{"compound": "TaNb2VTe8", "space_group": "C2/m", "method": "r²SCAN+rVV10", "net magnetic moment [μB per formula unit]": 0.00}
{"compound": "orthorhombic CrNbO₄ (chromium niobate)", "space_group": "Pbcn", "method": "r²SCAN+U", "net magnetic moment [μB per formula unit]": 3.0}
{"compound": "monoclinic Cu₅Co₁₃O₂₄", "space_group": "C2", "method": "r²SCAN+U", "net magnetic moment [μB per formula unit]": 0.00}
{"compound": "Ni4Nb2O9", "space_group": "P3c1", "method": "r²SCAN+U", "remark": "the magnetic order is undecided", "net magnetic moment [μB per formula unit]": 0.00}
{"compound": "Co6PdGe4", "space_group": "P3m1", "method": "HSE06", "remark": "another spin order may be lower", "net magnetic moment [μB per formula unit]": 9.00}
{"compound": "monoclinic Ca₃V₂O₈ (calcium orthovanadate)", "space_group": "P2₁/c", "method": "HSE06", "net magnetic moment [μB per formula unit]": 0.00}
{"compound": "Cu2AlInSn2O8", "space_group": "C2/m", "method": "PBEsol", "net magnetic moment [μB per formula unit]": 0.48}
{"compound": "Rb4YPu3O12", "space_group": "I4/mmm", "method": "r²SCAN", "net magnetic moment [μB per formula unit]": 5.0}
{"compound": "orthorhombic Li₂Mn(CO₃)₂", "space_group": "Fdd2", "method": "HSE06", "net magnetic moment [μB per formula unit]": 0.00}
{"compound": "rhombohedral Ba₃PdO", "space_group": "R3̄", "method": "r²SCAN+rVV10", "net magnetic moment [μB per formula unit]": 0.00}
{"compound": "orthorhombic V₈Al₃B₆", "space_group": "Cmmm", "method": "r²SCAN", "net magnetic moment [μB per formula unit]": 0.00}
{"compound": "double perovskite La₂MgZrO₆", "method": "HSE06", "net magnetic moment [μB per formula unit]": 0.00}